First-principles data

DFT-r2SCAN run on TaZn₂Y₂N₅ (space group Cm) finished: magnetic moment = 0.00 μB/atom
DFT-PBEsol run on Ga₆Cu₆Ta (space group Immm) finished: magnetic moment = 0.00 μB/atom